DFT results

## MgZn(SeCN)4 (P1)
r2SCAN results
static dielectric constant: 5.6

## trigonal Ag1 Bi1 Pb1 Se3 (P3m1)
r²SCAN+rVV10 results
static dielectric constant: 69.8

## CuAu-ordered Ga$_{0.5}$Al$_{0.5}$N
PBEsol results
static dielectric constant: 9.3

## tetragonal K1 Li1 Se1 (P4/nmm), +1.6% [100] uniaxial strain, lateral dimensions fixed
r²SCAN+D3(BJ) results
static dielectric constant: 7.6

## cubic ordered RbBr$_{0.25}$Cl$_{0.75}$ (Pm-3m)
PBEsol results
static dielectric constant: 5.6

## monoclinic Ag1 O5 Te1 V1 (P2$_{1}$/c)
r2SCAN results
static dielectric constant: 14.2

## trigonal Cu1 Lu1 Se1 Te1 (P3m1)
r2SCAN results
static dielectric constant: 16.2

## rhombohedral ordered Cs$_{0.5}$Na$_{0.5}$F (R-3m)
PBEsol results
static dielectric constant: 9.6